Computed values

## CdInAlO4 (cadmium indium aluminum oxide) [R3m]
PET-OMAD-S (machine-learned potential) results
unit cell volume (hexagonal axes, Z = 3): 257.2 Å³

## CsTlSr2TiNb2O10 [Cc]
r2SCAN results
unit cell volume (Z = 4): 1020 Å³

## spinel ZnGa2O4
PBEsol results
unit cell volume: 580.2 Å³
number of atoms in the cell: 56
volume per atom: 10.36 Å³

## Ni8Ge (nickel germanide) [I4/mmm]
r2SCAN results
unit cell volume: 193.7 Å³
number of formula units Z: 2

## Sr2PdSi2 (strontium palladium silicide) [C2/m]
r2SCAN results
unit cell volume (Z = 4): 501.4 Å³
volume per atom: 25.07 Å³

## In2AsP [Pmn21]
PET-OMat-S (machine-learned potential) results
unit cell volume: 224.1 Å³
number of formula units Z: 2
volume per atom: 28.01 Å³

## Ga5P3As2 [C2]
GFN1-xTB (tight binding) results
unit cell volume: 460.7 Å³
number of atoms in the cell: 20
volume per atom: 23.04 Å³

## Ac5GaTe4 (actinium gallium telluride) [I4/m]
r2SCAN results
unit cell volume (20 atoms): 755.8 Å³

## Ga2PSb [Pmc21]
TM results
remark: doubtful: the cell isn't fully relaxed
unit cell volume: 189.9 Å³
number of formula units Z: 2
volume per atom: 23.74 Å³

## KHCl2 [R-3m]
rev-vdW-DF2 results
unit cell volume (hexagonal axes): 362.3 Å³
number of atoms in the cell: 12

## Ag2BC2 [I4/mmm]
LDA results
unit cell volume: 117.7 Å³
number of atoms in the cell: 10

## Ga2SeS [P3m1]
MACE-MPA-0+D3(BJ) (machine-learned potential) results
unit cell volume (8 atoms): 187.1 Å³

## SrIr2As2 [P3221]
r2SCAN results
unit cell volume (15 atoms): 310.7 Å³
volume per atom: 20.71 Å³

## W2IrNi [P4/mmm]
revTPSS results
unit cell volume: 55.10 Å³
number of atoms in the cell: 4

## CuC4N3 [Pmn21]
r²SCAN+D4 results
unit cell volume (Z = 2): 236.2 Å³
volume per atom: 14.76 Å³

## intermetallic NbMo [Pm-3m]
r2SCAN results
unit cell volume: 33.36 Å³
number of formula units Z: 1
volume per atom: 16.68 Å³

## Xe [P63/mmc]
LDA results
unit cell volume: 98.60 Å³
number of atoms in the cell: 2
volume per atom: 49.30 Å³

## Sr3RuSb2O6 [P-3m1]
PBEsol results
unit cell volume: 181.4 Å³
number of atoms in the cell: 12
volume per atom: 15.11 Å³

## InPbSb [P63mc]
PBEsol results
unit cell volume: 182.5 Å³
number of atoms in the cell: 6
volume per atom: 30.41 Å³

## intermetallic WRuCu [I4mm]
PBEsol results
unit cell volume (6 atoms): 81.39 Å³
volume per atom: 13.57 Å³

## MgGaAlF6 [P312]
r2SCAN results
unit cell volume: 126.8 Å³
number of atoms in the cell: 9

## intermetallic NiCu2Ag2 [Cm]
r2SCAN results
unit cell volume: 135.5 Å³
number of atoms in the cell: 10
volume per atom: 13.55 Å³

## intermetallic Pd6AgGa2 [Fmmm]
MACE-MPA-0 (machine-learned potential) results
unit cell volume (36 atoms): 556.1 Å³

## Ta2NbMo [P4/mmm]
r2SCAN results
unit cell volume (4 atoms): 69.28 Å³
volume per atom: 17.32 Å³